First-principles data

We ran r2SCAN on triclinic Li$_{2}$MgGa$_{4}$Te$_{8}$ (P1) and found that its conventional cell volume is 469.5 Å³, its number of formula units Z is 1 and its volume per atom is 31.30 Å³.
We ran r²SCAN+rVV10 on monoclinic NaCrCl$_{3}$ (P2$_{1}$/c) and found that its conventional cell volume is 420.6 Å³ and its number of formula units Z is 4.
When Ba5Sb2OTe (P4/mmm) is calculated with N12, the conventional cell volume (Z = 1) is 337.8 Å³.
We ran PET-OMat-S (machine-learned potential) on NaPrTiO4 (P4/nmm) and found that its conventional cell volume (14 atoms) is 187.0 Å³.
When monoclinic FeIrPtNi (P2/m) is calculated with LDA (remark: not the ground state), the conventional cell volume (4 atoms) is 50.71 Å³.
We ran Stillinger-Weber (force field) on trigonal HgZn$_{3}$STe$_{3}$ (P3m1) and found that its conventional cell volume (8 atoms) is 216.8 Å³ and its volume per atom is 27.10 Å³.
When monoclinic Na$_{2}$ScBiSe$_{2}$S$_{2}$ (P2/m) is calculated with r2SCAN, the conventional cell volume is 188.2 Å³, the number of formula units Z is 1 and the volume per atom is 23.52 Å³.
We ran r2SCAN on orthorhombic MgB$_{2}$S$_{4}$ (Imma) and found that its conventional cell volume (28 atoms) is 518.0 Å³ and its volume per atom is 18.50 Å³.